Within DFT-r2SCAN, Hf2Co3Ga in No. 194 is found to have a Drude plasma energy ħΩ_p of 2.02 eV, an rms Fermi velocity ⟨v_F²⟩^(1/2) of 2.63 ×10⁵ m/s, an electrical resistivity times electron MFP of 34.2 ×10⁻¹⁶ Ω m², a minimum plasma energy ħω_p of 1.49 eV, a maximum plasma frequency of 2.79 eV and a resistivity scaling figure of merit ρλ for the best axis of 19.6 ×10⁻¹⁶ Ω m².
Within DFT-r2SCAN, CaRh2Sn in No. 225 is found to have a Drude plasma energy ħΩ_p of 3.44 eV, an rms Fermi velocity ⟨v_F²⟩^(1/2) of 5.37 ×10⁵ m/s and an electrical resistivity times electron MFP of 26.6 ×10⁻¹⁶ Ω m².
Within DFT-r2SCAN, Pd2ZnAl in P4/mmm is found to have a Drude plasma energy ħΩ_p of 7.45 eV, an rms Fermi velocity ⟨v_F²⟩^(1/2) of 9.43 ×10⁵ m/s, an electrical resistivity times electron MFP of 8.55 ×10⁻¹⁶ Ω m², a minimum plasma energy ħω_p of 7.28 eV, a maximum plasma frequency of 7.77 eV and a resistivity scaling figure of merit ρλ for the best axis of 8.44 ×10⁻¹⁶ Ω m².
Within DFT-r2SCAN, Ag5Au2In in No. 55 is found to have a Drude plasma energy ħΩ_p of 6.91 eV, an rms Fermi velocity ⟨v_F²⟩^(1/2) of 11.3 ×10⁵ m/s, an electrical resistivity times electron MFP of 12.2 ×10⁻¹⁶ Ω m², a minimum plasma energy ħω_p of 6.56 eV, a maximum plasma frequency of 7.23 eV and a resistivity scaling figure of merit ρλ for the best axis of 11.2 ×10⁻¹⁶ Ω m².
Zr4Co3Zn in Pmm2 was studied in DFT-r2SCAN, where its Drude plasma energy ħΩ_p equals 2.10 eV, its rms Fermi velocity ⟨v_F²⟩^(1/2) equals 2.23 ×10⁵ m/s, its electrical resistivity times electron MFP equals 27.0 ×10⁻¹⁶ Ω m², its minimum plasma energy ħω_p equals 1.69 eV, its maximum plasma frequency equals 2.36 eV and its resistivity scaling figure of merit ρλ for the best axis equals 22.3 ×10⁻¹⁶ Ω m².
V6WRu5 in No. 65 was studied in DFT-r2SCAN, where its Drude plasma energy ħΩ_p equals 4.84 eV, its rms Fermi velocity ⟨v_F²⟩^(1/2) equals 3.70 ×10⁵ m/s, its electrical resistivity times electron MFP equals 8.61 ×10⁻¹⁶ Ω m², its minimum plasma energy ħω_p equals 4.63 eV, its maximum plasma frequency equals 5.00 eV and its resistivity scaling figure of merit ρλ for the best axis equals 8.03 ×10⁻¹⁶ Ω m².
Pt3Ge2 in No. 63 was studied in DFT-r2SCAN, where its Drude plasma energy ħΩ_p equals 5.24 eV, its rms Fermi velocity ⟨v_F²⟩^(1/2) equals 6.94 ×10⁵ m/s, its electrical resistivity times electron MFP equals 13.3 ×10⁻¹⁶ Ω m², its minimum plasma energy ħω_p equals 4.42 eV, its maximum plasma frequency equals 6.53 eV and its resistivity scaling figure of merit ρλ for the best axis equals 9.25 ×10⁻¹⁶ Ω m².
Within DFT-r2SCAN, Ca2MgZn3In4 in No. 115 is found to have a Drude plasma energy ħΩ_p of 5.39 eV, an rms Fermi velocity ⟨v_F²⟩^(1/2) of 8.30 ×10⁵ m/s, an electrical resistivity times electron MFP of 14.9 ×10⁻¹⁶ Ω m², a minimum plasma energy ħω_p of 3.75 eV, a maximum plasma frequency of 6.04 eV and a resistivity scaling figure of merit ρλ for the best axis of 12.2 ×10⁻¹⁶ Ω m².
Within DFT-r2SCAN, Ca2Mg5P3N2 in No. 139 is found to have a Drude plasma energy ħΩ_p of 2.07 eV, an rms Fermi velocity ⟨v_F²⟩^(1/2) of 2.85 ×10⁵ m/s, an electrical resistivity times electron MFP of 34.0 ×10⁻¹⁶ Ω m², a minimum plasma energy ħω_p of 1.39 eV, a maximum plasma frequency of 2.33 eV and a resistivity scaling figure of merit ρλ for the best axis of 27.0 ×10⁻¹⁶ Ω m².
Within DFT-r2SCAN, BaPd3In5 in No. 63 is found to have a Drude plasma energy ħΩ_p of 3.84 eV, an rms Fermi velocity ⟨v_F²⟩^(1/2) of 5.57 ×10⁵ m/s, an electrical resistivity times electron MFP of 20.1 ×10⁻¹⁶ Ω m², a minimum plasma energy ħω_p of 2.96 eV, a maximum plasma frequency of 4.80 eV and a resistivity scaling figure of merit ρλ for the best axis of 13.5 ×10⁻¹⁶ Ω m².
Within DFT-r2SCAN, BaSrNbO4 in No. 107 is found to have a Drude plasma energy ħΩ_p of 2.82 eV, an rms Fermi velocity ⟨v_F²⟩^(1/2) of 4.39 ×10⁵ m/s, an electrical resistivity times electron MFP of 29.6 ×10⁻¹⁶ Ω m², a minimum plasma energy ħω_p of 0.32 eV, a maximum plasma frequency of 3.44 eV and a resistivity scaling figure of merit ρλ for the best axis of 19.9 ×10⁻¹⁶ Ω m².
CrNi2Cu in No. 123 was studied in DFT-r2SCAN, where its Drude plasma energy ħΩ_p equals 3.14 eV, its rms Fermi velocity ⟨v_F²⟩^(1/2) equals 2.74 ×10⁵ m/s, its electrical resistivity times electron MFP equals 15.8 ×10⁻¹⁶ Ω m², its minimum plasma energy ħω_p equals 2.77 eV, its maximum plasma frequency equals 3.32 eV and its resistivity scaling figure of merit ρλ for the best axis equals 13.8 ×10⁻¹⁶ Ω m².